[LDA] BSe (R-3m): unit cell volume (hexagonal axes) = 186.2 Å³, number of atoms in the cell = 12, volume per atom = 15.52 Å³
[r²SCAN] CsFe2As2 (I4/mmm): unit cell volume = 243.2 Å³, number of formula units Z = 2, volume per atom = 24.32 Å³
[SCAN] TiCuAl4 (I4/mmm): unit cell volume = 220.4 Å³, number of atoms in the cell = 12, volume per atom = 18.36 Å³
[r²SCAN] Y2GaGe (Amm2): unit cell volume = 185.7 Å³, number of atoms in the cell = 8
[HSE06] CsRb2AuC4N4 (Cc): unit cell volume (48 atoms) = 1167 Å³
[LDA] Ga4Sb3As (Cm): unit cell volume (16 atoms) = 421.8 Å³
[SevenNet-0 (machine-learned potential)] TaVC (P3m1): unit cell volume = 38.56 Å³, number of atoms in the cell = 3, volume per atom = 12.85 Å³
[PET-OMat-S (machine-learned potential)] Cd4ZnTe5 (Imm2): unit cell volume = 698.1 Å³, number of formula units Z = 2